Computed values

Heusler SnCo2Ti (space group Fm-3m, no. 225) was studied in DFT (PBEsol), where its volume of the unit cell equals 216.7 Å³ and its number of formula units Z equals 4.